First-principles data

According to r²SCAN+SOC, UGa3 in Pm-3m has a total magnetic moment per formula unit of 0.00 μB.

At the r2SCAN level, Ta3Os in Pm-3n shows a total moment μ<sub>tot</sub> of 0.00 μB per formula unit.

According to LDA, Ni<sub>3</sub>Pd<sub>2</sub>Ag<sub>3</sub> in C2, #5 (remark: another spin order may be lower) has a total magnetic moment per formula unit of 1.57 μB.

At the PBE level, ScPt<sub>2</sub>Zn in Fm-3m, #225 shows a magnetic moment per formula unit of 0.00 μB.

At the r²SCAN+U level, NiMoO<sub>3</sub> in P6<sub>3</sub>22, #182 shows a magnetic moment of 0.00 μB per formula unit.

According to r2SCAN, Ni<sub>2</sub>Pd<sub>8</sub>Cu in C2/m, #12 has a magnetic moment of 4.49 μB/formula unit.

At the PBEsol level, CeB<sub>6</sub> (cerium hexaboride) in Pm-3m, #221 (remark: other calculations of this phase find no net moment) shows a net magnetic moment of 0.74 μB/formula unit.

According to r2SCAN, TaV<sub>4</sub>Tc<sub>3</sub> in Im-3m, #229 has a net magnetic moment of 0.00 μB per formula unit.

According to r2SCAN, Zn<sub>3</sub>In<sub>2</sub>O<sub>4</sub> in R-3m, #166 has a magnetic moment of 0.00 μB/formula unit.

According to r2SCAN, Ti<sub>3</sub>Ga<sub>2</sub>O in P4<sub>1</sub>32, #213 has a magnetic moment per formula unit of 0.00 μB.

According to PBEsol, CaTiO3 in R-3 has a net magnetic moment of 0.00 μB per formula unit.

At the r2SCAN level, Ba8Sr2Zn in Immm shows a total spin moment per formula unit of 0.75 μB.

At the r2SCAN level, KTh<sub>2</sub>Te<sub>3</sub> in P-3m1, #164 shows a total moment μ<sub>tot</sub> of 0.00 μB per formula unit.

At the r²SCAN+rVV10 level, InSbS<sub>3</sub> in Pnma, #62 shows a net magnetic moment of 0.00 μB/formula unit.

According to r2SCAN, Cs2Ca2TeO6 in R-3 has a total spin moment of 0.00 μB per formula unit.

According to r2SCAN, Y8Sc23TcO48 in P2 (remark: the magnetic order is undecided) has a net moment per formula unit of 2.00 μB.

At the r2SCAN level, KW<sub>2</sub>O<sub>6</sub> in P4/mmm, #123 shows a total spin moment of 0.00 μB per formula unit.

According to r2SCAN, TlLa2AlTa2O10 in C2/c has a net magnetisation per formula unit of 0.00 μB.

At the rev-vdW-DF2 level, K<sub>3</sub>Zn<sub>2</sub>As<sub>2</sub> in R-3m, #166 shows a net moment of 0.00 μB/formula unit.

At the r²SCAN+rVV10 level, NaPb3Cl7 in Cmcm shows a magnetic moment of 0.00 μB per formula unit.

According to r²SCAN+rVV10, Rb<sub>8</sub>Pd<sub>3</sub>Sb<sub>8</sub> in C2/m, #12 has a magnetic moment per formula unit of 0.00 μB.

At the PBEsol level, Sc<sub>2</sub>TiCu<sub>3</sub> in Cmmm, #65 (remark: another spin order may be lower) shows a net moment of 0.74 μB/formula unit.

According to r2SCAN, MoNiP in P-62m, #189 has a net magnetisation per formula unit of 0.00 μB.

According to HSE06, Ru5Al2 in R-3m (remark: another spin order may be lower) has a net magnetic moment of 5.74 μB/formula unit.

At the r²SCAN+rVV10 level, ThRu<sub>2</sub>P<sub>2</sub> in I4/mmm, #139 shows a total magnetic moment of 0.00 μB per formula unit.

According to optPBE-vdW, EuLi<sub>4</sub>P<sub>3</sub> in P4/mmm, #123 (remark: another spin order may be lower) has a total spin moment per formula unit of 6.47 μB.

At the PBE level, LaMn<sub>2</sub>Ge<sub>2</sub> in I4/mmm, #139 (remark: other calculations of this phase find no net moment) shows a total spin moment per formula unit of 4.10 μB.

According to r2SCAN, Sc<sub>2</sub>PdGa<sub>8</sub> in P4/mmm, #123 has a magnetic moment per formula unit of 0.00 μB.

At the r2SCAN level, Lu<sub>12</sub>RuTa<sub>3</sub>O<sub>28</sub> in C2, #5 shows a magnetic moment of 0.00 μB per formula unit.

According to PBE+U, Ba<sub>3</sub>Ni<sub>2</sub>WO<sub>9</sub> in P6<sub>3</sub>/mmc, #194 (remark: another spin order may be lower) has a net magnetisation per formula unit of 2.00 μB.

At the r2SCAN level, HgZn<sub>2</sub>Se<sub>3</sub> in P4<sub>2</sub>/mnm, #136 shows a net magnetic moment of 0.00 μB per formula unit.

At the r2SCAN level, FeCo3Ni4Si4 in P63/mmc (remark: the magnetic order is undecided) shows a magnetic moment of 5.84 μB per formula unit.